DFT results

We ran r2SCAN+D3(BJ) on ReW₂Mo₂S₉Te (space group Cm) and found that its mean bond length at the Mo site for 4-fold coordination is 2.410 angstrom and its mean bond length at the W site for 4-fold coordination is 2.398 angstrom.